First-principles data

Compound  Symmetry  System  Functional  Lattice thermal conductivity (a) [W/(m K)]  Lattice thermal conductivity (b) [W/(m K)]  Lattice thermal conductivity (c) [W/(m K)]
Na3Sr3GaP4  P63mc  at 300 kelvin  r2SCAN+rVV10  1.4  1.4  1.7